First-principles data

With HSE06 hybrid DFT, we obtain for ZrSnO4 [Pc] a conventional cell volume (Z = 2) of 140.8 Å³.
Calculations on ordered WS0.5Te0.5Se [Cm] with r2SCAN+rVV10 yield a unit-cell volume (24 atoms) of 509.5 Å³.
With r2SCAN meta-GGA, we obtain for ScMgRh5P2 [P4/mmm] a unit cell volume of 131.7 Å³ and a number of formula units Z of 1.
With r2SCAN meta-GGA, we obtain for Y4ZrRh3 [I4/mcm] a unit cell volume (32 atoms) of 718.1 Å³ and a volume per atom of 22.44 Å³.